Simulation summary

Calculations on In3AsS3 (P21/m) with HISS+SOC yield a cell volume V (14 atoms) of 318.5 Å³ and a volume per atom of 22.75 Å³.
Calculations on SrAlO3 (Pm-3m) with MACE-MPA-0 (machine-learned potential) yield a cell volume V (Z = 1) of 57.53 Å³.
With DFT (PBE), we obtain for Pb4SeS3 (Pm-3m) a cell volume V of 223.1 Å³ and a number of formula units Z of 1.
Calculations on KTl3Se2 (C2/m) with r2SCANh yield a cell volume V (Z = 4) of 802.1 Å³ and a volume per atom of 33.42 Å³.